| Compound | Symmetry | Method | Result |
|---|---|---|---|
| Ag₂HgSiOTe₃ | No. 8 | DFT-r2SCAN | unit-cell volume (16 atoms) 453.3 Å³ |
| AgHgCl4 | P21/c | r2SCAN+rVV10 | unit-cell volume 299.9 Å³; number of formula units Z 2 |